DFT results

HSE06 with spin–orbit coupling gives holes in Ag2SnTe3 (Cmc21) a Seebeck coefficient α for a doping density of 1e+18/cm³ at 600 K of 333 μV/K, a Seebeck coefficient α for a doping density of 1e+19/cm³ at 600 K of 332 μV/K, a Seebeck coefficient α for a doping density of 1e+20/cm³ at 600 K of 168 μV/K and a Seebeck coefficient α for a doping density of 1e+21/cm³ at 600 K of 57 μV/K.

HSE06 with spin–orbit coupling predicts that hole carriers in CaYBiSe4 (#10) has a Seebeck coefficient α for a doping density of 1e+18/cm³ at 600 K of 645 μV/K, a Seebeck coefficient α for a doping density of 1e+19/cm³ at 600 K of 450 μV/K, a Seebeck coefficient α for a doping density of 1e+20/cm³ at 600 K of 273 μV/K and a Seebeck coefficient α for a doping density of 1e+21/cm³ at 600 K of 121 μV/K.

r2SCAN with spin–orbit coupling predicts that hole carriers in stannite copper zinc tin sulfide (remark: The undoped crystal's own electrons and holes change the coefficient by 10 μV/K or more up to 10¹⁹ per cm³ at 600 K and up to 10²⁰ at 900 K, and the second set's often at heavier doping and lower temperature too. Those values, of which some even have their sign reversed, hang on the gap, and on giving electrons and holes the same relaxation time. r2SCAN usually makes a gap too narrow. HSE06 gives these bands a gap of 1.16 eV) has a Seebeck coefficient α for a doping density of 1e+18/cm³ at 600 K of -47 μV/K, a Seebeck coefficient α for a doping density of 1e+19/cm³ at 600 K of 426 μV/K, a Seebeck coefficient α for a doping density of 1e+20/cm³ at 600 K of 288 μV/K and a Seebeck coefficient α for a doping density of 1e+21/cm³ at 600 K of 130 μV/K.

HSE06 with spin–orbit coupling gives holes in CdZn2Te3 (Cc) a Seebeck coefficient α for a doping density of 1e+18/cm³ at 600 K of 552 μV/K, a Seebeck coefficient α for a doping density of 1e+19/cm³ at 600 K of 355 μV/K, a Seebeck coefficient α for a doping density of 1e+20/cm³ at 600 K of 171 μV/K and a Seebeck coefficient α for a doping density of 1e+21/cm³ at 600 K of 54 μV/K.

r2SCAN with spin–orbit coupling gives electrons in SrBiGaO4 (Cmcm) a Seebeck coefficient α for a doping density of 1e+18/cm³ at 600 K of -547 μV/K, a Seebeck coefficient α for a doping density of 1e+19/cm³ at 600 K of -350 μV/K, a Seebeck coefficient α for a doping density of 1e+20/cm³ at 600 K of -168 μV/K and a Seebeck coefficient α for a doping density of 1e+21/cm³ at 600 K of -57 μV/K.

HSE06 with spin–orbit coupling gives hole carriers in LiP5 (#33) a Seebeck coefficient α for a doping density of 1e+18/cm³ at 600 K of 650 μV/K, a Seebeck coefficient α for a doping density of 1e+19/cm³ at 600 K of 452 μV/K, a Seebeck coefficient α for a doping density of 1e+20/cm³ at 600 K of 258 μV/K and a Seebeck coefficient α for a doping density of 1e+21/cm³ at 600 K of 95 μV/K.

r2SCAN with spin–orbit coupling predicts that holes in La4O4Se3 (Amm2) has a Seebeck coefficient α for a doping density of 1e+18/cm³ at 600 K of 723 μV/K, a Seebeck coefficient α for a doping density of 1e+19/cm³ at 600 K of 524 μV/K, a Seebeck coefficient α for a doping density of 1e+20/cm³ at 600 K of 326 μV/K and a Seebeck coefficient α for a doping density of 1e+21/cm³ at 600 K of 123 μV/K.

HSE06 with spin–orbit coupling predicts that hole carriers in Zn(HSO4)2 (zinc hydrogen sulfate) (#14) has a Seebeck coefficient α for a doping density of 1e+18/cm³ at 600 K of 729 μV/K, a Seebeck coefficient α for a doping density of 1e+19/cm³ at 600 K of 531 μV/K, a Seebeck coefficient α for a doping density of 1e+20/cm³ at 600 K of 335 μV/K and a Seebeck coefficient α for a doping density of 1e+21/cm³ at 600 K of 155 μV/K.

r2SCAN with spin–orbit coupling predicts that mobile electrons in Zn3Ti2O7 (#36) has a Seebeck coefficient α for a doping density of 1e+18/cm³ at 600 K of -813 μV/K, a Seebeck coefficient α for a doping density of 1e+19/cm³ at 600 K of -615 μV/K, a Seebeck coefficient α for a doping density of 1e+20/cm³ at 600 K of -417 μV/K and a Seebeck coefficient α for a doping density of 1e+21/cm³ at 600 K of -229 μV/K.

HSE06 with spin–orbit coupling predicts that hole carriers in BiMg2InO6 (#146) has a Seebeck coefficient α for a doping density of 1e+18/cm³ at 600 K of 843 μV/K, a Seebeck coefficient α for a doping density of 1e+19/cm³ at 600 K of 644 μV/K, a Seebeck coefficient α for a doping density of 1e+20/cm³ at 600 K of 446 μV/K and a Seebeck coefficient α for a doping density of 1e+21/cm³ at 600 K of 250 μV/K.

HSE06 with spin–orbit coupling gives mobile electrons in K2ReH9 (potassium nonahydridorhenate(VII)) (#189) a Seebeck coefficient α for a doping density of 1e+18/cm³ at 600 K of -804 μV/K, a Seebeck coefficient α for a doping density of 1e+19/cm³ at 600 K of -606 μV/K, a Seebeck coefficient α for a doping density of 1e+20/cm³ at 600 K of -407 μV/K and a Seebeck coefficient α for a doping density of 1e+21/cm³ at 600 K of -205 μV/K.

r2SCAN with spin–orbit coupling gives hole carriers in CuAuTeSe3 (#11) (remark: The undoped crystal's own electrons and holes change the coefficient by 10 μV/K or more up to 10¹⁹ per cm³ at 300 K, up to 10²⁰ at 600 K and up to 10²⁰ at 900 K, and the second set's often at heavier doping and lower temperature too. Those values, of which some even have their sign reversed, hang on the gap, and on giving electrons and holes the same relaxation time. r2SCAN usually makes a gap too narrow. HSE06 gives these bands a gap of 0.37 eV) a Seebeck coefficient α for a doping density of 1e+18/cm³ at 600 K of -9 μV/K, a Seebeck coefficient α for a doping density of 1e+19/cm³ at 600 K of 26 μV/K, a Seebeck coefficient α for a doping density of 1e+20/cm³ at 600 K of 138 μV/K and a Seebeck coefficient α for a doping density of 1e+21/cm³ at 600 K of 76 μV/K.

r2SCAN with spin–orbit coupling gives mobile electrons in Na3Ir(NO2)6 (sodium hexanitroiridate(III)) (#166) (remark: The electrons are so heavy that they may hop rather than move in bands, which the calculation assumes) a Seebeck coefficient α for a doping density of 1e+18/cm³ at 600 K of -808 μV/K, a Seebeck coefficient α for a doping density of 1e+19/cm³ at 600 K of -609 μV/K, a Seebeck coefficient α for a doping density of 1e+20/cm³ at 600 K of -410 μV/K and a Seebeck coefficient α for a doping density of 1e+21/cm³ at 600 K of -208 μV/K.

r2SCAN with spin–orbit coupling predicts that holes in SrLa2O4 (Cmcm) has a Seebeck coefficient α for a doping density of 1e+18/cm³ at 600 K of 795 μV/K, a Seebeck coefficient α for a doping density of 1e+19/cm³ at 600 K of 597 μV/K, a Seebeck coefficient α for a doping density of 1e+20/cm³ at 600 K of 398 μV/K and a Seebeck coefficient α for a doping density of 1e+21/cm³ at 600 K of 200 μV/K.

r2SCAN with spin–orbit coupling gives hole carriers in Tm2CdGe2 (#127) (remark: The undoped crystal's own electrons and holes change the coefficient by 10 μV/K or more up to 10²¹ per cm³ at 300 K, up to 10²¹ at 600 K and up to 10²¹ at 900 K, and the second set's often at heavier doping and lower temperature too. Those values, of which some even have their sign reversed, hang on the overlap, and on giving electrons and holes the same relaxation time. r2SCAN can close a real gap. In the DFT code and without spin-orbit coupling, HSE06 gives these bands no gap) a Seebeck coefficient α for a doping density of 1e+18/cm³ at 600 K of 3 μV/K, a Seebeck coefficient α for a doping density of 1e+19/cm³ at 600 K of 3 μV/K, a Seebeck coefficient α for a doping density of 1e+20/cm³ at 600 K of 2 μV/K and a Seebeck coefficient α for a doping density of 1e+21/cm³ at 600 K of 4 μV/K.

r2SCAN with spin–orbit coupling gives mobile electrons in SrV2O2F8 (#12) (remark: The electrons are so heavy that they may hop rather than move in bands, which the calculation assumes) a Seebeck coefficient α for a doping density of 1e+18/cm³ at 600 K of -839 μV/K, a Seebeck coefficient α for a doping density of 1e+19/cm³ at 600 K of -640 μV/K, a Seebeck coefficient α for a doping density of 1e+20/cm³ at 600 K of -442 μV/K and a Seebeck coefficient α for a doping density of 1e+21/cm³ at 600 K of -242 μV/K.

HSE06 with spin–orbit coupling predicts that mobile electrons in In4AsP3 (#38) has a Seebeck coefficient α for a doping density of 1e+18/cm³ at 600 K of -257 μV/K and a Seebeck coefficient α for a doping density of 1e+19/cm³ at 600 K of -101 μV/K.

HSE06 with spin–orbit coupling predicts that electrons in LaPdScSe3 (P21/m) has a Seebeck coefficient α for a doping density of 1e+18/cm³ at 600 K of -91 μV/K, a Seebeck coefficient α for a doping density of 1e+19/cm³ at 600 K of -226 μV/K and a Seebeck coefficient α for a doping density of 1e+20/cm³ at 600 K of -132 μV/K.

r2SCAN with spin–orbit coupling predicts that mobile electrons in AlOCl (aluminum oxide chloride) (#59) has a Seebeck coefficient α for a doping density of 1e+18/cm³ at 600 K of -466 μV/K, a Seebeck coefficient α for a doping density of 1e+19/cm³ at 600 K of -271 μV/K and a Seebeck coefficient α for a doping density of 1e+20/cm³ at 600 K of -105 μV/K.

HSE06 with spin–orbit coupling gives mobile electrons in Zn(AsF6)F (#74) a Seebeck coefficient α for a doping density of 1e+18/cm³ at 600 K of -534 μV/K, a Seebeck coefficient α for a doping density of 1e+19/cm³ at 600 K of -338 μV/K, a Seebeck coefficient α for a doping density of 1e+20/cm³ at 600 K of -156 μV/K and a Seebeck coefficient α for a doping density of 1e+21/cm³ at 600 K of -44 μV/K.

r2SCAN with spin–orbit coupling predicts that hole carriers in CsVO3 (caesium metavanadate) (#57) (remark: The holes are so heavy that they may hop rather than move in bands, which the calculation assumes) has a Seebeck coefficient α for a doping density of 1e+18/cm³ at 600 K of 852 μV/K, a Seebeck coefficient α for a doping density of 1e+19/cm³ at 600 K of 654 μV/K, a Seebeck coefficient α for a doping density of 1e+20/cm³ at 600 K of 455 μV/K and a Seebeck coefficient α for a doping density of 1e+21/cm³ at 600 K of 256 μV/K.

r2SCAN with spin–orbit coupling gives mobile electrons in MoO3 (molybdic oxide) (#7) a Seebeck coefficient α for a doping density of 1e+18/cm³ at 600 K of -736 μV/K, a Seebeck coefficient α for a doping density of 1e+19/cm³ at 600 K of -538 μV/K, a Seebeck coefficient α for a doping density of 1e+20/cm³ at 600 K of -342 μV/K and a Seebeck coefficient α for a doping density of 1e+21/cm³ at 600 K of -160 μV/K.

r2SCAN with spin–orbit coupling predicts that holes in In3GaO6 (Cmc21) (remark: The undoped crystal's own electrons and holes change the coefficient by 10 μV/K or more up to 10¹⁸ per cm³ at 900 K, and the second set's often at heavier doping and lower temperature too. Those values hang on the gap, and on giving electrons and holes the same relaxation time. r2SCAN usually makes a gap too narrow. HSE06 gives these bands a gap of 2.24 eV) has a Seebeck coefficient α for a doping density of 1e+18/cm³ at 600 K of 736 μV/K, a Seebeck coefficient α for a doping density of 1e+19/cm³ at 600 K of 538 μV/K, a Seebeck coefficient α for a doping density of 1e+20/cm³ at 600 K of 339 μV/K and a Seebeck coefficient α for a doping density of 1e+21/cm³ at 600 K of 136 μV/K.

HSE06 with spin–orbit coupling gives mobile electrons in filled skutterudite ThRu4P12 a Seebeck coefficient α for a doping density of 1e+18/cm³ at 600 K of 75 μV/K, a Seebeck coefficient α for a doping density of 1e+19/cm³ at 600 K of -398 μV/K, a Seebeck coefficient α for a doping density of 1e+20/cm³ at 600 K of -370 μV/K and a Seebeck coefficient α for a doping density of 1e+21/cm³ at 600 K of -177 μV/K.